First-principles data

According to r2SCAN+rVV10, harmonic, Os₃P₃Te₂Se (space group P2₁/c) (element: Te) has an ω_upper/ω_lower of the lowest phonon gap (r2SCAN, 1 if none) of 1.19, a ZPVE (r²SCAN) of 44.8 meV per atom, a harmonic vibrational entropy at 298 K from r2SCAN of 232.2 J/(mol K), a mean vibration frequency of tellurium atoms with the r²SCAN meta-GGA of 173 cm^-1, an average force constant of the Te atoms from the r2SCAN meta-GGA of 247 N/m and an RMS displacement of Te along one axis at 0 K (r2SCAN) of 0.0292 Å.
At the r2SCAN, harmonic, at constant volume level, Er₃O₄Cl (space group Cmcm) shows a r2SCAN harmonic phonon heat capacity at 298 K of 164.0 J/(mol K).
According to DFT (r2SCAN), Ir₂LaGe₂ (space group P4/nmm) has a CV at 50 K of 46.0 J/(mol K), a CV at 100 K of 88.0 J/(mol K), a CV at 200 K of 113.0 J/(mol K), a CV at 298 K of 119.0 J/(mol K), a CV at 600 K of 123.5 J/(mol K) and a CV at 1000 K of 124.0 J/(mol K).
According to DFT (r2SCAN), Al₅InCa₅ (space group P-6m2) has an E above hull of 11 meV per atom, a cohesive energy per atom of 3.17 eV atom⁻¹, a Fermi-level density of states of 0.43 per eV per atom, a γ_band of 11.2 mJ/(mol K²) and a mass density of 2.67 g/cm^3.